Calculated properties

Formula & Method & Remark & Result \\
\hline
melt-quenched amorphous B$_{0.4}$H$_{0.31}$N$_{0.29}$ (ρ = 2.009 g/cm³) & r2SCAN+rVV10 & a learned potential made the glass & site-averaged B Born charge 1.39 e; site-averaged H Born charge -0.04 e; site-averaged N Born charge -1.89 e \\
amorphous Si70Al16Zr14 oxynitride with 38% N & r2SCAN+rVV10 & a learned potential made the glass & site-averaged Al Born charge 2.84 e; site-averaged N Born charge -2.31 e; site-averaged O Born charge -1.95 e; site-averaged Si Born charge 3.30 e; site-averaged Zr Born charge 4.41 e \\
melt-quenched amorphous Si$_{0.68}$Ca$_{0.2}$B$_{0.12}$O$_{x}$N$_{y}$ (N/(N+O) = 0.6) & r2SCAN+rVV10 & a learned potential made the glass & site-averaged B Born charge 2.00 e; site-averaged Ca Born charge 2.44 e; site-averaged N Born charge -2.27 e; site-averaged O Born charge -1.95 e; site-averaged Si Born charge 3.15 e \\
amorphous Ga61In15Zn13Si11 oxide & r2SCAN+rVV10 & a learned potential made the glass & site-averaged Ga Born charge 2.91 e; site-averaged In Born charge 3.18 e; site-averaged O Born charge -1.94 e; site-averaged Si Born charge 3.23 e; site-averaged Zn Born charge 2.12 e \\
melt-quenched amorphous La$_{0.61}$Al$_{0.39}$O$_{x}$N$_{y}$ (N/(N+O) = 0.49) & r2SCAN+rVV10 & a learned potential made the glass & site-averaged Al Born charge 2.49 e; site-averaged La Born charge 3.94 e; site-averaged N Born charge -3.05 e; site-averaged O Born charge -2.58 e \\
melt-quenched amorphous Hf$_{0.71}$Y$_{0.19}$Si$_{0.1}$O$_{1.905}$ & r2SCAN+rVV10 & a learned potential made the glass & site-averaged Hf Born charge 4.89 e; site-averaged O Born charge -2.39 e; site-averaged Si Born charge 3.45 e; site-averaged Y Born charge 3.90 e \\
melt-quenched amorphous Si$_{0.72}$Y$_{0.21}$Al$_{0.07}$O$_{x}$N$_{y}$ (N/(N+O) = 0.5) & r2SCAN+rVV10 & a learned potential made the glass & site-averaged Al Born charge 2.73 e; site-averaged N Born charge -2.36 e; site-averaged O Born charge -2.03 e; site-averaged Si Born charge 3.21 e; site-averaged Y Born charge 3.68 e \\
amorphous Sn50In25Zn25 oxide & r2SCAN+rVV10 & a learned potential made the glass & site-averaged In Born charge 3.29 e; site-averaged O Born charge -2.09 e; site-averaged Sn Born charge 4.02 e; site-averaged Zn Born charge 2.20 e \\
melt-quenched amorphous As$_{37}$Se$_{63}$ & r2SCAN+rVV10 & a learned potential made the glass & site-averaged As Born charge 1.70 e; site-averaged Se Born charge -1.00 e \\
melt-quenched amorphous Zn$_{0.42}$Sn$_{0.31}$Zr$_{0.22}$In$_{0.05}$O$_{1.555}$ & r2SCAN+rVV10 & a learned potential made the glass & site-averaged In Born charge 3.38 e; site-averaged O Born charge -2.22 e; site-averaged Sn Born charge 4.08 e; site-averaged Zn Born charge 2.22 e; site-averaged Zr Born charge 4.92 e \\
amorphous Si74B26 oxide & r2SCAN+rVV10 & a learned potential made the glass; the cells have voids & site-averaged B Born charge 2.26 e; site-averaged O Born charge -1.58 e; site-averaged Si Born charge 3.21 e \\